| Compound | Symmetry | Theory | Remark | Result |
|---|---|---|---|---|
| Sr₃TeS₂ | P3̄m1, trigonal | r2SCAN + spin-orbit coupling | - | Seebeck coefficient S (undoped, DOS scattering, 900 K) -392 μV/K |
| Zn₂SnGeP₄ | I4̄, tetragonal | HSE06 + spin-orbit coupling | - | Seebeck coefficient S (undoped, DOS scattering, 900 K) -220 μV/K |
| indium(II) telluride | R3m, rhombohedral | HSE06 + spin-orbit coupling | - | Seebeck coefficient S (undoped, DOS scattering, 600 K) 292 μV/K; Seebeck coefficient S (undoped, DOS scattering, 900 K) 210 μV/K |
| Ge₃Te₂Se | P3̄m1, trigonal | HSE06 + spin-orbit coupling | - | Seebeck coefficient S (undoped, DOS scattering, 900 K) 184 μV/K |
| BiAsS₃ | Pnma, orthorhombic | r2SCAN + spin-orbit coupling | The undoped crystal's own electrons and holes change the coefficient by 10 μV/K or more up to 10¹⁹ per cm³ at 900 K, and the second set's often at heavier doping and lower temperature too. Those values hang on the gap, and on giving electrons and holes the same relaxation time. r2SCAN usually makes a gap too narrow. HSE06 gives these bands a gap of 1.29 eV | Seebeck coefficient S (undoped, DOS scattering, 600 K) -734 μV/K; Seebeck coefficient S (undoped, DOS scattering, 900 K) -491 μV/K |
| AgMgGaSe3 | Cm | HSE06 + spin-orbit coupling | - | Seebeck coefficient S (undoped, DOS scattering, 900 K) -706 μV/K |
| ordered InSe₀.₇₅S₀.₂₅ | P6₃mc, hexagonal | r2SCAN + spin-orbit coupling | The undoped crystal's own electrons and holes change the coefficient by 10 μV/K or more up to 10¹⁸ per cm³ at 900 K, and the second set's often at heavier doping and lower temperature too. Those values hang on the gap, and on giving electrons and holes the same relaxation time. r2SCAN usually makes a gap too narrow. HSE06 gives these bands a gap of 1.25 eV | Seebeck coefficient S (undoped, DOS scattering, 600 K) -750 μV/K; Seebeck coefficient S (undoped, DOS scattering, 900 K) -507 μV/K |
| Na3As-type trisodium phosphide | - | HSE06 + spin-orbit coupling | - | Seebeck coefficient S (undoped, DOS scattering, 600 K) -852 μV/K; Seebeck coefficient S (undoped, DOS scattering, 900 K) -544 μV/K |